Computed values

cubic SnRb2Cl6 [Fm-3m] by DFT-LDA → unit cell volume 926.1 Å³, number of atoms in the cell 36
tetragonal MnZrGe [I4/mmm] by MACE-MPA-0 (machine-learned potential) → unit cell volume 201.7 Å³, number of formula units Z 4
monoclinic Pb3S2BrCl [Cm] by DFT-LDA → unit cell volume 404.3 Å³, number of atoms in the cell 14
HfSnSe4 [P4/mmm] by PET-MAD-S 1.6 (machine-learned potential) → cell volume (Z = 1) 148.4 Å³
hexagonal NiMn3Zr2 [P63/mmc] by r2SCAN meta-GGA → volume of the conventional unit cell (12 atoms) 193.6 Å³
MnVO2 [R-3m] by r²SCAN+U → unit cell volume (hexagonal axes) 126.0 Å³, number of atoms in the cell 12
rhombohedral Ni2Co3Fe2 [R3m] by r2SCAN meta-GGA → cell volume V (hexagonal axes) 231.0 Å³, number of formula units Z 3, volume per atom 11.00 Å³
Pb8S3Se4Te [R3m] by r2SCAN meta-GGA → unit-cell volume (hexagonal axes) 1392 Å³, number of formula units Z 3, volume per atom 29.01 Å³
tetragonal SnPbSe2 [P4/nmm] by GAM → volume of the unit cell 262.3 Å³, number of formula units Z 2
orthorhombic Pt2W [Immm] by rev-vdW-DF2 → unit-cell volume (6 atoms) 91.95 Å³
orthorhombic Zr4SiN2 [Cmcm] by r2SCAN meta-GGA → unit cell volume 430.1 Å³, number of formula units Z 4
NaCa2PO [P4/mmm] by PET-OMAD-S+D3(BJ) (machine-learned potential) → volume of the unit cell (Z = 1) 88.41 Å³
HfSi3C4 [Amm2] by WC → conventional cell volume (16 atoms) 187.8 Å³
orthorhombic TaWSi2 [Pmc21] by r2SCAN meta-GGA → cell volume V 117.6 Å³, number of formula units Z 2
GaGe2SbTe5 [P3m1] by DFT-LDA → cell volume V 243.2 Å³, number of atoms in the cell 9
rhombohedral In5NP2As2 [R3m] by HSEsol → conventional cell volume (hexagonal axes, 30 atoms) 717.2 Å³
monoclinic CrLiCl3 [Cc] by r²SCAN+U → volume of the conventional unit cell 405.8 Å³, number of formula units Z 4
In2PAs [P-4m2] by DFT (PBE) → conventional cell volume (4 atoms) 111.2 Å³
beta-cristobalite-type GeO2 [I-42d] by HSE06 hybrid DFT → cell volume V 199.0 Å³, number of formula units Z 4
monoclinic SnCu5 [P2/m] by r²SCAN+SOC → conventional cell volume (6 atoms) 78.85 Å³
triclinic SiBr2 [P-1] by r²SCAN+D4 → conventional cell volume 388.9 Å³, number of atoms in the cell 12
trigonal FeTiS2 [P-3m1] by DFT (PBE) → unit cell volume 58.10 Å³, number of atoms in the cell 4
Fe8P [R-3] by r2SCAN meta-GGA → unit cell volume (hexagonal axes) 311.3 Å³, number of formula units Z 3
In3GaB2P6 [P3m1] by DFT (PBEsol) → volume of the unit cell 235.4 Å³, number of formula units Z 1
tetragonal Pt3IrY2Si4 [P-4m2] by r2SCAN meta-GGA → unit cell volume 168.5 Å³, number of atoms in the cell 10
tetragonal rutile VO2 by DFT (PBE) → cell volume (6 atoms) 60.36 Å³, volume per atom 10.06 Å³
trigonal Ga5InN6 [P3m1] by GFN1-xTB (tight binding) → volume of the conventional unit cell (Z = 1) 162.9 Å³
cubic Mg2Si by DFT (PBEsol) → unit cell volume (Z = 4) 252.7 Å³, volume per atom 21.06 Å³
B2 CuPd by SevenNet-l3i5 (machine-learned potential) → unit cell volume 27.38 Å³, number of atoms in the cell 2
B2 AlGd by r2SCAN meta-GGA → cell volume V (2 atoms) 48.00 Å³
rhombohedral SnSiSe3 [R-3] by r2SCAN meta-GGA (remark: doubtful: it relaxed to a cell whose proportions differ from the given one's by over 8%) → conventional cell volume (hexagonal axes) 812.4 Å³, number of atoms in the cell 30
AgCrS2 [R3m] by r²SCAN+rVV10 → volume of the unit cell (hexagonal axes, Z = 3) 216.6 Å³, volume per atom 18.05 Å³